First-principles data

We ran r²SCAN on LuNi2B2C [I4/mmm, #139] and found that its ħω_max is 160 meV.
We ran PBEsol on HSE06 bands + spin-orbit coupling on electrons in the conduction band of α-SnSe and found that its ħω_max is 23 meV.
We ran r²SCAN on Lu5In3O [I4/mcm] and found that its ħω_max is 52 meV.
When Ba2Bi [I4/mmm, #139] is calculated with r²SCAN, the ħω_max is 13 meV.
When VWMo2 [Fm-3m, #225] is calculated with PBEsol + spin-orbit coupling, the ħω_max is 36 meV.